Simulation summary

C$_{12}$H$_{18}$ [P$\bar{1}$] / r2SCAN+rVV10 and r2SCAN / hole Fröhlich parameter α$_{h}$: 0.312 / polaronic binding energy of a hole: 16 meV / average LO phonon energy: 49 meV
YZnPO [R$\bar{3}$m] / DFT (r2SCAN) / hole Fröhlich parameter α$_{h}$: 0.954 / polaronic binding energy of a hole: 50 meV / hole effective mass including the polaron correction: 0.57 mₑ / average LO phonon energy: 50 meV